When YBa2Cu3O6.97 (normal-state electronic term at 280 K, approximate, given for oxygen content above 6.92, 280 K) is measured, the Sommerfeld coefficient is 18 mJ/(mol K²).
When Na is measured, the Sommerfeld coefficient is 1.3 mJ/(mol K²).
Researchers measured Y and found that its Sommerfeld coefficient is 8 mJ/(mol K²).
Researchers measured CoS2 and found that its Sommerfeld coefficient is 25.8 mJ/(mol K²).
When Yb0.9Sc0.1CuAl (P-62m, Fe2P type, approximate) is measured, the Sommerfeld coefficient is 333 mJ/(mol K²).
When Mo is measured, the Sommerfeld coefficient is 1.91 mJ/(mol K²).
Researchers measured NbNi2Sn (Fm-3m, Heusler) and found that its Sommerfeld coefficient is 5.16 mJ/(mol K²).
When FeB is measured, the Sommerfeld coefficient is 10.33 mJ/(mol K²).
When CePd2Si2 is measured, the Sommerfeld coefficient is 65 mJ/(mol K²).
When VC0.88 is measured, the Sommerfeld coefficient is 3.16 mJ/(mol K²).
Researchers measured NbC0.83 and found that its Sommerfeld coefficient is 2.14 mJ/(mol K²).
When Cd is measured, the Sommerfeld coefficient is 0.627 mJ/(mol K²).